Simulation summary

- Hf1 La1 N3 Nb1 in P21/m: r2SCAN interband ε2 (3 eV) 9.9, interband ε2 (5 eV) 5.8
- BaMg2ZnIn in I4mm: r2SCAN interband ε2 (3 eV) 8.5, interband ε2 (5 eV) 3.4
- Cu1 Pd5 Sc4 in P4/mmm: r2SCAN interband ε2 (0.5 eV) 47, interband ε2 (0.75 eV) 25, interband ε2 (1 eV) 19, interband ε2 (1.25 eV) 12, interband ε2 (1.5 eV) 9.4, interband ε2 (2 eV) 8.7
- Y4CO2N in I4/mmm: r2SCAN interband ε2 (3 eV) 4.4, interband ε2 (5 eV) 3.3
- As2 Ca4 Sb1 in I-42d: r2SCAN+rVV10 interband ε2 (3 eV) 12, interband ε2 (5 eV) 9.5
- LaNi2Ir in R3m: r2SCAN interband ε2 (0.5 eV) 34, interband ε2 (0.75 eV) 42, interband ε2 (1 eV) 41, interband ε2 (1.25 eV) 32, interband ε2 (1.5 eV) 25, interband ε2 (2 eV) 19
- Ba3 In3 Zn2 in Cmcm: r2SCAN interband ε2 (3 eV) 13, interband ε2 (5 eV) 3.9
- Bi-II: r2SCAN+rVV10 interband ε2 (0.5 eV) 34, interband ε2 (0.75 eV) 22, interband ε2 (1 eV) 18, interband ε2 (1.25 eV) 16, interband ε2 (1.5 eV) 17, interband ε2 (2 eV) 17